{"compound": "MoCl4 (molybdenum tetrachloride)", "space_group": "P2/m, #10", "method": "r²SCAN+rVV10", "unit cell volume [Å³]": 119.9, "number of atoms in the cell": 5}
{"compound": "Li3MoO3Br3", "space_group": "R3, #146", "method": "r²SCAN", "cell volume V (hexagonal axes, 30 atoms) [Å³]": 521.3, "volume per atom [Å³]": 17.38}